When a neutral Ca-on-Ba antisite in BaCaN4 (C2) (24-atom cell, from the pure elements) is calculated with LDA (remark: doubtful: it includes the strain energy of another functional's geometry), the formation enthalpy is 0.5 eV. When a neutral oxygen vacancy defect (site 2 of 2) in yttrium scandate (R3) (30-atom supercell, elemental reference states) is calculated with HSE06, the formation enthalpy is 6.7 eV. When a neutral native bismuth interstitial in In₂BiTe (R3̄m) (28-atom supercell, elemental reference states) is calculated with OFR2 (remark: doubtful: it includes the strain energy of another functional's geometry), the formation enthalpy is 1.1 eV. We ran r2SCAN on a neutral arsenic vacancy defect (site 1 of 5) in Ga₈P₃As₅ (R3m) (48-atom supercell, elemental reference states) (remark: doubtful) and found that its formation enthalpy is 3.7 eV.